Computed values

Ia-3 La2O3(110) on R3m BaTiO3(11-20) by r2SCAN+rVV10 with HSE06 band edges → valence band offset ΔE_v (positive if lower in BaTiO3) 0.34 eV, conduction band offset ΔE_c (positive if lower in BaTiO3) 1.58 eV
I-42d CdSnAs2(101) on I-42d AgGaTe2(101), fit 2 by r2SCAN+rVV10 with dielectric-dependent hybrid r2SCAN band edges (remark: this method missed its lab check) → valence band offset ΔE_v (positive if lower in AgGaTe2) 0.28 eV, conduction band offset ΔE_c (positive if lower in AgGaTe2) -0.68 eV
P63/mmc ScAl3C3 (0001)/P63mc ZnO (0001)B, fit 2 by r2SCAN+rVV10 with HSE06 band edges → valence band offset ΔE_v (positive if lower in ZnO) 3.26 eV, conduction band offset ΔE_c (positive if lower in ZnO) 1.47 eV
Fm-3m K2Se (111)/P3221 SiO2 (10-10) by r2SCAN+rVV10 with HSE06 band edges → valence band offset ΔE_v (positive if lower in SiO2) 2.83 eV, conduction band offset ΔE_c (positive if lower in SiO2) -2.07 eV
Fm-3m Cs2ZrCl6(111) on I-42m Cu2WS4(001), fit 2 by r2SCAN+rVV10 with HSE06 band edges → valence band offset ΔE_v (positive if lower in Cu2WS4) -1.50 eV, conduction band offset ΔE_c (positive if lower in Cu2WS4) 1.12 eV
I-42d CdSnAs2 (110)/I-42d CuInTe2 (110) by r2SCAN+rVV10 with dielectric-dependent hybrid r2SCAN band edges (remark: not checked against measurements) → valence band offset ΔE_v (positive if lower in CuInTe2) -0.22 eV, conduction band offset ΔE_c (positive if lower in CuInTe2) -0.81 eV
I4/mmm Ba2ZrO4 (001)/I41/amd Mg2NF (001), fit 2 by r2SCAN+rVV10 with HSE06 band edges → valence band offset ΔE_v (positive if lower in Mg2NF) -1.90 eV, conduction band offset ΔE_c (positive if lower in Mg2NF) -0.965 eV
Fm-3m MgO (100)/R-3m RbTmS2 (0001) by r2SCAN+rVV10 with HSE06 band edges (remark: 4f levels left out) → valence band offset ΔE_v (positive if lower in RbTmS2) -3.99 eV, conduction band offset ΔE_c (positive if lower in RbTmS2) -0.478 eV
Fm-3m BaTe (100)/P-421m BaSe3 (001) by r2SCAN+rVV10 with HSE06 band edges → valence band offset ΔE_v (positive if lower in BaSe3) 1.39 eV, conduction band offset ΔE_c (positive if lower in BaSe3) 1.57 eV
Fd-3m Si (110)/R-3m CsICl2 (01-12) by r2SCAN+rVV10 with HSE06 band edges → valence band offset ΔE_v (positive if lower in CsICl2) -0.03 eV, conduction band offset ΔE_c (positive if lower in CsICl2) -2.12 eV
R3m BaTiO3 (11-20)/Fm-3m K2Te (110) by r2SCAN+rVV10 with HSE06 band edges → valence band offset ΔE_v (positive if lower in K2Te) -2.32 eV, conduction band offset ΔE_c (positive if lower in K2Te) -1.44 eV
I-42d CuAlSe2 (110)/Pm-3m TlCl (110) by r2SCAN+rVV10 with HSE06 band edges → valence band offset ΔE_v (positive if lower in TlCl) 1.55 eV, conduction band offset ΔE_c (positive if lower in TlCl) 1.59 eV
P-3m1 Mg3Sb2 (0001)/Fd-3m Si (100), fit 2 by r2SCAN+rVV10 with HSE06 band edges → valence band offset ΔE_v (positive if lower in Si) 0.348 eV, conduction band offset ΔE_c (positive if lower in Si) -0.250 eV
R-3 CaSnO3 (0001)/Pbam Ca2SnO4 (010) by r2SCAN+rVV10 with HSE06 band edges → valence band offset ΔE_v (positive if lower in Ca2SnO4) -0.437 eV, conduction band offset ΔE_c (positive if lower in Ca2SnO4) -0.108 eV
R-3c AlF3(10-14) on Pm-3m ScF3(110) by r2SCAN+rVV10 with HSE06 band edges → valence band offset ΔE_v (positive if lower in ScF3) -0.56 eV, conduction band offset ΔE_c (positive if lower in ScF3) 1.40 eV
Pm-3m TlCl(100) on P4/nmm SmSF(001) by r2SCAN+rVV10 with HSE06 band edges (remark: 4f levels left out) → valence band offset ΔE_v (positive if lower in SmSF) 1.21 eV, conduction band offset ΔE_c (positive if lower in SmSF) 1.44 eV